[HSE06] CuScTe2 (P3m1): calculated minimum direct band gap = 1.61 eV, density ρ = 5.74 g/cc, formation energy ΔEcp relative to the most competing phases = 16 meV atom⁻¹
[HSE06] LaSeBr (Pnma): calculated minimum direct band gap = 3.21 eV
[r²SCAN] CaEuBe2O4 (I-4): calculated minimum direct band gap = 1.48 eV
[HSE06] Lu4In2O9 (Pmm2): calculated minimum direct band gap = 2.65 eV, density ρ = 8.54 g/cc
[GGA-PBE] lithium hydroselenide (LiHSe) (P61): calculated minimum direct band gap = 3.14 eV
[HSE06] GeBrF (Pnma): calculated minimum direct band gap = 3.12 eV
[HSE06] Bi2O3 (P-3m1): calculated minimum direct band gap = 2.41 eV; vs experimental value: Bi2O3 (β, tetragonal, P-421c): band gap = 2.58 eV
[HSE06] LuAlCl6 (R3): calculated minimum direct band gap = 6.30 eV
[HSE06] BeAl2SnAs4 (I-4): calculated minimum direct band gap = 1.88 eV
[HSE06] zinc tungsten oxide (ZnWO4) (P2/c): calculated minimum direct band gap = 4.43 eV
[HSE06] Na4Be3Si3As2 (Pmm2): calculated minimum direct band gap = 0.72 eV
[r²SCAN] CdGeO3 perovskite (Pnma): calculated minimum direct band gap = 1.92 eV
[r2SCAN+rVV10] Tl2SiF6 (Fm-3m): calculated minimum direct band gap = 5.25 eV
[HSE06] SiOS (Cmc21): calculated minimum direct band gap = 5.75 eV
[r²SCAN] Li3BN2 (P42/mnm): calculated minimum direct band gap = 4.59 eV
[HSE06] defect chalcopyrite HgAl2Se4: calculated minimum direct band gap = 2.40 eV